Ga3Ni4Ti in No. 123 was studied in DFT-r2SCAN, where its ε_2 at 3 eV excluding the intraband (Drude) term equals 14 and its ε_2 at 5 eV excluding the intraband (Drude) term equals 8.8.
Within DFT-r2SCAN, non-crystalline W33Zr67 (remark: a learned potential made the glass; some cells are partly ordered) is found to have a specific heat capacity in the harmonic approximation at 500 K of 0.202 J g⁻¹ K⁻¹ and a specific heat capacity in the harmonic approximation at 600 K of 0.203 J g⁻¹ K⁻¹.
Ir3Ca2Si5 in No. 15 was studied in DFT-r2SCAN, where its zz component of the Ca electric-field-gradient tensor in its principal axis system equals 0.91 ×10²¹ V/m², its Ca quadrupolar asymmetry parameter η_Q equals 0.90, its abs(C_Q) for Ca equals 0.897 MHz and its highest NQR transition frequency for Ca equals 0.175 MHz.
MnSbTe4 in No. 12 was studied in r2SCAN+rVV10, where its avg. Bader vol. (Mn) equals 12.9 Å^3, its avg. Bader vol. (Sb) equals 24.4 Å^3 and its avg. Bader vol. (Te) equals 34.2 Å^3.
Within r2SCAN+U, NiBa2F6 in No. 139 is found to have an avg. Bader vol. (Ba) of 22.9 Å^3, an avg. Bader vol. (Ni) of 8.5 Å^3 and an avg. Bader vol. (F) of 13.3 Å^3.
a Pt contact to InAlAs2(110) was studied in r2SCAN with HSE06 band edges (remark: this method failed a lab check: a barrier's change between two contacts on one III–V crystal; this method failed a lab check: a barrier's change between two nitrides or other such compounds on Si or Ge), where its electron Schottky barrier equals 0.543 eV and its hole Schottky barrier equals 0.817 eV.
Within DFT-r2SCAN, Eu2BN2Cl in R-3m is found to have an ε_2 at 3 eV excluding the intraband (Drude) term of 1.1 and an ε_2 at 5 eV excluding the intraband (Drude) term of 2.4.
Ba3PbCu4Te8 in I4mm was studied in MACE-MPA-0 (machine-learned potential), where its cell volume per atom equals 31.4 Å^3/atom.
Within HSE12s, PtIr5 in No. 65 is found to have a lowest optical phonon frequency at Γ (imaginary shown as negative) of 117.7 cm^-1.
Ga6CuSr in No. 123 was studied in DFT-r2SCAN, where its minimum Ga–Ga interatomic distance equals 2.48 Å, its minimum copper–gallium bond distance d_min equals 2.55 Å and its minimum strontium–gallium bond distance d_min equals 3.34 Å.
Within DFT-r2SCAN, BiGaSeO6 in P-31c is found to have an rms atomic displacement of bismuth per Cartesian direction at 298 K of 0.079 Å, an rms atomic displacement of gallium per Cartesian direction at 298 K of 0.069 Å, an rms atomic displacement of selenium per Cartesian direction at 298 K of 0.059 Å and an rms atomic displacement of oxygen per Cartesian direction at 298 K of 0.082 Å.
Within DFT-r2SCAN, ErCsS2 in No. 166 is found to have a lowest optical phonon frequency at Γ (imaginary shown as negative) of 55.62 cm^-1.
W2Sc in No. 194 was studied in DFT-r2SCAN, where its G equals 61.7 GPa, its Young's modulus equals 167 GPa, its negative ratio of transverse to axial strain equals 0.35, its density equals 12.4 g/cm³, its bulk modulus −V(∂P/∂V) equals 187 GPa and its Ranganathan–Ostoja-Starzewski anisotropy index equals 0.14.
Within HSE06+SOC, the interface of Ge with ZnS1−xSex (x = 0.8125) grown on Ge(110) (remark: this method failed a lab check: barrier for electrons) is found to have a CBO (ZnS0.1875Se0.8125 relative to Ge) of 0.026 eV.
HfZrTiNi2Pd2As4 in Pm was studied in r2SCAN+SOC (remark: The undoped crystal's own electrons and holes change the coefficient by 10 μV/K or more up to 10²⁰ per cm³ at 300 K, up to 10²¹ at 600 K and up to 10²¹ at 900 K, and the second set's often at heavier doping and lower temperature too. Those values, of which some even have their sign reversed, hang on the overlap, and on giving electrons and holes the same relaxation time. r2SCAN can close a real gap. HSE06 gives these bands no gap), where its undoped thermopower at 300 K with ∇T along the direction of best electrical conduction equals 14 μV K⁻¹, its undoped thermopower at 600 K with ∇T along the direction of best electrical conduction equals 36 μV K⁻¹, its undoped thermopower at 900 K with ∇T along the direction of best electrical conduction equals 41 μV K⁻¹, its Seebeck coeff. (intrinsic, 2nd most conductive direction, 300 K) equals -21 μV K⁻¹, its Seebeck coeff. (intrinsic, 2nd most conductive direction, 600 K) equals -48 μV K⁻¹ and its Seebeck coeff. (intrinsic, 2nd most conductive direction, 900 K) equals -49 μV K⁻¹.
Nb5LaBa2O15 in No. 127 was studied in DFT-r2SCAN, where its electron occupation of the 5p subshell per barium atom equals 5.9, its DOS-weighted average of E − E_F over occupied Ba 5p states equals -14.11 eV, its electron occupation of the 5d subshell per lanthanum atom equals 1.1, its DOS-weighted average of E − E_F over occupied La 5d states equals -6.00 eV, its electron occupation of the 4f subshell per lanthanum atom equals 0.2 and its DOS-weighted average of E − E_F over occupied La 4f states equals -4.56 eV.